First-principles data

According to vdW-DF3-opt1, MgLi2SiS4 (space group #39) (remark: doubtful: it includes the strain energy of another functional's geometry) has an energy difference ΔE with respect to the I-42m ordered configuration of 149.7 meV/atom.